With PBEsol, on the structure from HSE06, of the electrons alone, at long wavelengths, we obtain for MnCN2 (P63/mmc) a refractive index in PBEsol of 2.673 and a birefringence in PBEsol of 1.214.